Crystal & Symmetry & Functional & Result \\
\hline
Pb3Cd2S3Te2 & R3m & r2SCAN meta-GGA & unit cell volume (hexagonal axes, 30 atoms) 810.8 Å³; volume per atom 27.03 Å³ \\
tetragonal Mg14NiAlO16 (magnesium nickel aluminum oxide) & No. 123 & r²SCAN+U & unit cell volume 297.0 Å³; number of atoms in the cell 32 \\